Task: estimate the r²SCAN result for 193Ir Mössbauer spectroscopy of trigonal IrMnO6Pd (space group P-31c, #163).
Answer: isomer shift against Ir metal (Ir) 0.27 mm/s

Task: estimate the DFT-LDA result for rhombohedral F6NiSr (space group R-3m, #166) (at 16 GPa).
Answer: lowest optical phonon at the zone centre (negative if imaginary) -124.4 cm⁻¹